Calculated properties

Compound & Symmetry & Functional & γ$_{el}$ [mJ/(mol K²)] \\
\hline
Co$_4$PtRh$_3$ & R3m & PBEsol+DMFT & 90.40 \\